Computed values

| Crystal | Space group | Case | Method | Result |
|---|---|---|---|---|
| AgPS₃ | C2/m, #12 | electrons as charge carriers | r²SCAN+SOC | thermopower at 600 K for a doping level of 1e+18 cm⁻³ -644 uV/K; thermopower at 600 K for a doping level of 1e+19 cm⁻³ -446 uV/K; thermopower at 600 K for a doping level of 1e+20 cm⁻³ -253 uV/K; thermopower at 600 K for a doping level of 1e+21 cm⁻³ -100 uV/K |
| BiMg₃Pt | P2₁/m, #11 | - | r2SCAN meta-GGA | elastic tensor component C46 -4.4 GPa |